Calculations on Ag1 Hg1 P1 S3 (space group Cc, monoclinic) with r²SCAN yield an energy above hull of 52 meV/atom, a cohesive energy of 2.80 eV/atom, a density of 5.45 g/cm³ and a formation energy with spin-orbit coupling of -0.205 eV/atom.
With r²SCAN with HSE06 band edges, we obtain for Ag vacancy in AgHg2BS4 (space group Pmn21) (in the growth that favours it most) (remark: further charges may be stable) a formation energy with Fermi level at valence band top (charge +3) of 0.04 eV, a formation energy with Fermi level at valence band top (charge +2) of 0.29 eV, a formation energy with Fermi level at valence band top (charge +1) of 0.54 eV and a formation energy with Fermi level at valence band top (charge -1) of 1.26 eV.